Calculated properties

| Formula | Space group | Case | measured | Theory | Remark | Result |
|---|---|---|---|---|---|---|
| ScPt$_2$Al$_4$ | Pnma | - | - | r²SCAN | - | unscreened plasma energy of free electrons 4.11 eV; least unscreened plasma energy over polarisations 2.10 eV; lowest plasmon 17.73 eV; plasmonic quality −ε1/ε2 at 633 nm 0.15; sunlight absorbed by an opaque piece 40 %; daylight through a 10 nm film 28 % |
| Ac$_2$MgMoO$_6$ | P$\bar{1}$ | - | - | r2SCAN+U | - | formation energy -3.19 eV per atom |
| C$_{20}$H$_{24}$N$_2$O$_6$S$_2$ | P$\bar{1}$ | - | - | r2SCAN+rVV10 shifted to the HSE06 gap | - | refractive index at long wavelengths 1.73; electronic permittivity 2.98; refractive index at 589 nm 1.76; birefringence at long wavelengths 0.212; birefringence at 589 nm 0.239; Abbe number 30 |
| PdRuBr$_6$ | C2/m | - | - | r2SCAN+rVV10 | - | hole mass (along [10−1]) 0.37 m_e; hole mass (along [101]) 5.2 m_e; hole mass (along b) 18 m_e |
| ThGeTe | I4/mmm | - | - | HSE06 + SOC | - | undoped conductivity over relaxation time (a, 600 K) 210 ×10¹⁸ per Ω m s; undoped conductivity over relaxation time (a, 900 K) 280 ×10¹⁸ per Ω m s; undoped conductivity over relaxation time (c, 300 K) 42 ×10¹⁸ per Ω m s; undoped conductivity over relaxation time (c, 600 K) 44 ×10¹⁸ per Ω m s; undoped conductivity over relaxation time (c, 900 K) 48 ×10¹⁸ per Ω m s |
| La$_2$MgWO$_6$ | P$\bar{1}$ | - | - | r2SCAN+U | - | bulk modulus 153 GPa |
| Y$_6$SnSi$_2$Te$_3$ | C2/m | - | - | r2SCAN+rVV10 | - | shear modulus 39.2 GPa; Young's modulus 97.5 GPa; Poisson ratio 0.24; density 5.37 g/cm³; hydrostatic bulk modulus 62.9 GPa; universal anisotropy index 0.94 |
| La$_2$AgZn$_7$ | P$\bar{4}$m2 | - | - | r²SCAN | - | permittivity at 633 nm (ε1) -8.7; permittivity at 633 nm (ε2) 15 |
| La$_2$RhIn$_8$ | P4/mmm | - | - | r²SCAN | - | phonon energy below which half of the resistivity at 77 K lies 9.4 meV |
| HfZrO$_4$ | Pc | substitutional La on the Zr site next to substitutional Sr on the Hf site, an ordered alloy | - | r²SCAN | the host may rearrange around La_Zr–Sr_Hf(+2); the host may rearrange around La_Zr–Sr_Hf(+1) | transition level above valence band (+2/+1) -0.17 eV |
| Na$_2$MgSiSe$_4$ | I$\bar{4}$2m | - | - | PBEsol | - | hole mass (harmonic mean over directions) 0.793 m_e; shear modulus (Hill average) 13.26 GPa; Young's modulus (Hill average) 34.73 GPa; elastic constant C11 41.29 GPa; elastic constant C12 24.92 GPa |
| K$_2$TaNbO$_6$ | Amm2 | - | KTa0.5Nb0.5O3 (alloy): band gap = 3.6 eV | HSE06 | - | calculated least direct gap 3.72 eV; calculated band gap with spin-orbit coupling 3.44 eV |
| CsTaI3 | P63/mmc | - | - | PBEsol | doubtful: the k-mesh, or the interpolation on it, may be too coarse | density of states within about 0.2 eV of the Fermi level 0.378 states/eV per atom |
| Os$_{12}$Ir$_5$B$_{17}$ | P3m1 | - | - | r²SCAN | - | density 16.09 g/cm³; energy above competing phases 30 meV/atom; cohesive energy 7.25 eV/atom; states at Fermi level 0.29 per eV per atom |
| KTlO$_2$ | R$\bar{3}$m | at 300 K | - | r²SCAN | - | frequency below which heat is carried (50%) 66 cm-1; frequency below which heat is carried (90%) 162 cm-1 |
| C10H8N2Te2 | P21/c | - | - | MS0 | doubtful | hole mass (harmonic mean over directions) 1.586 m_e |
| BaGe$_6$N$_8$ | Imm2 | at 300 K | - | r²SCAN | - | lattice thermal conductivity 10 W/(m K); isotopically pure lattice thermal conductivity 10 W/(m K); lattice thermal conductivity in 100 nm grains 5.7 W/(m K); lattice thermal diffusivity 4.8 mm²/s; isochoric heat capacity 2.10 MJ/(m³ K); heat capacity weighted anharmonic linewidth percent of frequency 0.90 |
| glassy tungsten-copper (77 at.% W and 23 at.% Cu) | - | - | - | r²SCAN | a learned potential made the glass; some cells are partly ordered; not converged | thermopower at 300 K 2.9 μV/K |
| TiCo$_6$Al$_6$ | Immm | -1% biaxial strain in the (001) plane | - | PBEsol | - | calculated band gap 0.00 eV |
| CsNdHgSe$_3$ | Cmcm | - | - | r2SCAN and r2SCAN+rVV10 | - | static dielectric constant 13.0 |
| PbF$_3$ | P$\bar{3}$1c | - | - | HSE06+D3 | - | calculated least direct gap 4.56 eV; calculated band gap with spin-orbit coupling 4.47 eV; density 5.75 g/cm³; energy above competing phases 107 meV/atom |
| amorphous P$_2$Sr$_2$O$_7$ on top of 4H-SiC | - | - | - | r²SCAN | a learned potential made the glass | insulator density 3.34 g/cm³; insulator's optical permittivity 2.42 |
| WB$_4$ | P6$_3$/mmc | - | - | r²SCAN | - | unscreened plasma energy of free electrons 3.32 eV; least unscreened plasma energy over polarisations 2.23 eV; sunlight absorbed by an opaque piece 50 %; daylight through a 10 nm film 25 %; width of hyperbolic range 0.00 eV; mean interband ε2 from 800 to 2500 nm 27 |
| PdBi$_3$ | Im$\bar{3}$ | - | - | r2SCAN+rVV10 | - | mean Bader charge (Pd) -0.53 e; mean Bader charge (Bi) 0.18 e |